Q: What does r2SCAN give for Pd3Te2 in Cmcm?
A: The D(EF) with spin-orbit interaction is 0.52 per eV per atom.

Q: What does r2SCAN give for PaSc2Co2 in Immm?
A: The D(EF) with spin-orbit interaction is 0.92 per eV per atom.

Task: estimate the r2SCAN+rVV10 result for CsAmTe2 in R-3m.
Answer: D(EF) with spin-orbit interaction 0.80 per eV per atom

Task: estimate the r2SCAN result for Ba3BiSn2O9 in P-3m1.
Answer: D(EF) with spin-orbit interaction 0.08 per eV per atom

Q: What does r2SCAN+rVV10 give for La8Ge3SbTe4 in R-3m?
A: The D(EF) with spin-orbit interaction is 0.20 per eV per atom.

Q: What does r2SCAN give for Ce2Pt2Pb in P4/mbm?
A: The D(EF) with spin-orbit interaction is 1.11 per eV per atom.

Task: estimate the r2SCAN result for LaAu10Bi in Pmmm.
Answer: D(EF) with spin-orbit interaction 0.41 per eV per atom

Task: estimate the r2SCAN+rVV10 result for Y4GaTe2Se in P2/m.
Answer: D(EF) with spin-orbit interaction 0.35 per eV per atom

Task: estimate the r2SCAN result for BiO2 in P4_2/mnm.
Answer: D(EF) with spin-orbit interaction 0.35 per eV per atom

Task: estimate the r2SCAN+rVV10 result for HgSn2As2 in R-3m.
Answer: D(EF) with spin-orbit interaction 0.29 per eV per atom

Task: estimate the r2SCAN result for Ta2WIr in P4/mmm.
Answer: D(EF) with spin-orbit interaction 0.56 per eV per atom and atomisation energy per atom including spin-orbit effects 7.63 eV/atom

Task: estimate the r2SCAN result for ScGa2Sn in P4/mmm.
Answer: D(EF) with spin-orbit interaction 0.46 per eV per atom